When ZrCuSiAs-type LaZnAsO is calculated with r2SCAN, the number of electrons in occupied 5d states per La atom is 1.3, the centre of gravity of the occupied La 5d states with respect to the top of the valence band is -4.00 eV, the number of electrons in occupied 4f states per La atom is 0.2, the centre of gravity of the occupied La 4f states with respect to the top of the valence band is -3.03 eV, the number of electrons in occupied 3d states per Zn atom is 10 and the centre of gravity of the occupied Zn 3d states with respect to the top of the valence band is -7.37 eV.
We ran r2SCAN on hexagonal Ca2NiCuAs2 (P-6m2) and found that its L* (CIELAB colour) is 64, its a* value is 1, its color parameter b* is -3 and its C* (CIELAB color) is 3.